First-principles data

- SrCe3S6 [P21/m]: r2SCAN+rVV10 ΔE_hull 41 meV per atom, atomization energy per atom 5.66 eV/atom, density of states at the Fermi level 1.07 per eV per atom, bare linear specific-heat coefficient γ_b 25.3 mJ/(mol K²), ρ_calc 4.51 g/cm³
- Ba2MnPt4Sn3 [P-4m2]: DFT-r2SCAN ΔE_hull 73 meV per atom, atomization energy per atom 4.78 eV/atom, density of states at the Fermi level 0.48 per eV per atom, bare linear specific-heat coefficient γ_b 11.2 mJ/(mol K²), ρ_calc 10.25 g/cm³, ΔE_f with SOC -0.771 eV/atom